First-principles data

r²SCAN+rVV10 gives La₄SbP₃ in #47 an electrons per atom (filled shells, La 5d) of 1.9, an electrons per atom (filled shells, La 4f) of 0.2, a band centre from the Fermi level (filled shells, La 4f) of -1.18 eV, an electrons per atom (filled shells, Sb 5s) of 1.5, a band centre from the Fermi level (filled shells, Sb 5s) of -8.28 eV and an electrons per atom (filled shells, Sb 5p) of 3.8.